Calculated properties

r2SCAN+rVV10 predicts that Cs2RbTl2Br7 (I4/mmm) has a PDOS(EF) of thallium 6s orbitals per eV per atom of Tl of 0.42, a PDOS(EF) of thallium 6p orbitals per eV per atom of Tl of 0.055 and a PDOS(EF) of bromine 4p orbitals per eV per atom of Br of 0.17.

r²SCAN gives GaZn2PN4 (I-4, no. 82) an electron polaron coupling constant α of 0.660, an electron polaron stabilization energy of 58 meV, an electron polaron effective mass of 0.34 m_0, a hole Fröhlich parameter αh of 1.27, an E_bind of the hole polaron of 113 meV and an effective mass of the hole polaron of 1.4 m_0.

r²SCAN predicts that PtNi2Fe (P4/mmm, no. 123) has a Vzz(Fe) of 2.62 ×10²¹ V/m², an asymmetry parameter of the electric field gradient at Fe of 0.00, a Vzz(Ni) of -1.82 ×10²¹ V/m², a Ni quadrupolar coupling constant CQ (absolute value) of 7.14 MHz and a maximum nickel nuclear quadrupole resonance (NQR) frequency of 3.57 MHz.

r²SCAN gives V substituting for Si in Zn2SiO4 (I-42d) (1 in 4) an a of 7.031 angstrom, a c-axis lattice parameter of 6.551 angstrom, a doped-site bond distance d_avg, averaged over the 4 nearest neighbours of 1.792 angstrom and a relative change in mean atomic volume of 2.233 %.

r²SCAN predicts that La2RhCu3Sn4 (P-4m2) has a PDOS(EF) of lanthanum 5d orbitals per eV per atom of La of 0.63, a PDOS(EF) of lanthanum 4f orbitals per eV per atom of La of 0.096, a PDOS(EF) of rhodium 4d orbitals per eV per atom of Rh of 0.82, a PDOS(EF) of copper 3d orbitals per eV per atom of Cu of 0.10, a PDOS(EF) of tin 5s orbitals per eV per atom of Sn of 0.060 and a PDOS(EF) of tin 5p orbitals per eV per atom of Sn of 0.34.

PBEsol+DMFT at 600 K with a fixed double counting gives Sn5Nb6 (Immm, no. 71) a magnetic-ion share of the DMFT DOS at the gap edge where that share is smaller (0 if gapless or if a wide band sets the gap) of 0.00 %.

r²SCAN predicts that Fe2ZrYGe2C (Cm, no. 8) has a C46 of -2.0 GPa.

r2SCAN+rVV10 predicts that TlCsTe (C2/m, no. 12) has a Vzz(Te) of -10.5 ×10²¹ V/m² and an asymmetry parameter of the electric field gradient at Te of 0.10.